Simulation summary

In3AlP3As (Amm2, #38) by LDA => unit-cell volume 390.6 Å³, number of formula units Z 2, volume per atom 24.41 Å³
AgCu2Al (P3m1, #156) by GGA-PBE => unit cell volume 171.0 Å³, number of formula units Z 3
palladium diantimonide (Pnnm, #58) by r2SCAN+rVV10 => cell volume (Z = 2) 141.7 Å³
Fe3Co5Pd2 (P3m1, #156) by GGA-PBEsol => unit cell volume 116.6 Å³, number of formula units Z 1
rock-salt lanthanum monosulphide by PET-OMat-S (machine-learned potential) => volume of the conventional unit cell 203.2 Å³, number of atoms in the cell 8
LiH3Si2O6 (Fdd2, #43) by r²SCAN => unit cell volume (192 atoms) 1902 Å³
V19S36 (P1, #1) by r²SCAN => unit cell volume 1009 Å³, number of formula units Z 1, volume per atom 18.35 Å³
Si5C3 (Pm, #6) by GFN1-xTB (tight binding) => unit cell volume (Z = 1) 110.2 Å³
ZrPtSe4 (P-3m1, #164) by PBE+D3(BJ) => cell volume (Z = 1) 133.5 Å³, volume per atom 22.25 Å³
Sn3As2 (R-3m, #166) by optB86b-vdW => conventional cell volume (hexagonal axes) 386.7 Å³, number of atoms in the cell 15, volume per atom 25.78 Å³
NaCuLu2O4 (I-4m2) by GGA-PBEsol => unit cell volume 196.1 Å³, number of atoms in the cell 16
RuIrTaSe6 (C2/m, #12) by r2SCAN+rVV10 => cell volume V 1544 Å³, number of formula units Z 8